Computed values

compound & symmetry & system & theory & result & measured \\
\hline
LaAgO & P4/nmm, #129 & - & DFT-r2SCAN & elastic constant C$_{11}$ 111 GPa; elastic constant C$_{12}$ 43.1 GPa; elastic constant C$_{13}$ 44.4 GPa; elastic constant C$_{33}$ 84.5 GPa; elastic constant C$_{44}$ 11.5 GPa; elastic constant C$_{66}$ 47.8 GPa & - \\
GaTeCl & Pnnm, #58 & - & r²SCAN+rVV10 & max. phonon frequency 380 1/cm; highest LO phonon frequency at Γ 380 1/cm; centroid of the phonon DOS 148 1/cm; T$_{D}$ derived from the average phonon frequency 285 K; widest gap in the phonon density of states 110 1/cm; zero-point energy 27.6 meV/atom & - \\
CuSeO$_{3}$ (cupric selenite) & C2/m, #12 & - & r²SCAN+U+rVV10 & energy above the hull (EAH) 39 meV/atom; calculated density 4.73 g/cm^3 & - \\
HfTiAu & P4/nmm, #129 & - & DFT-r2SCAN & hafnium electric field gradient (EFG) asymmetry parameter 0.01; principal component of the electric field gradient at the titanium site 3.33 ×10²¹ V/m²; titanium electric field gradient (EFG) asymmetry parameter 0.01 & - \\
D023 zirconium trialuminide(001) slab & I4/mmm, #139 & outermost layer Al, subsurface Zr & DFT-r2SCAN & WF 4.17 eV & ZrAl3 (phase not stated): work function 3.31 eV (1400 K, approximate) \\
CsNaC$_{2}$ & Pbcm, #57 & - & DFT-r2SCAN & incompressibility 23 GPa & - \\
Mn3NiRh4 & Pmmm & - & DFT-r2SCAN & Bader volume averaged over Mn sites 10.3 Å3; Bader volume averaged over Ni sites 11.0 Å3; Bader volume averaged over Rh sites 16.1 Å3 & - \\
RbMnBr$_{3}$ (rubidium manganese tribromide) & P6$_{3}$cm, #185 & - & r²SCAN+U+rVV10 & largest magnetic moment from the spin density integrated over an atomic sphere 4.53 Bohr magnetons; average spin splitting in the highest 1 eV of occupied states 0.005 eV; splitting between spin-up and spin-down bands averaged over the bottom 1 eV of empty states 0.004 eV; E(best non-AM order) − E(best AM order) 0.0 meV per magnetic atom & RbMnBr3 (CsNiCl3 type, P63/mmc): ordered moment 3.6 μB (for Mn, extrapolated to 0 K, neutron diffraction) \\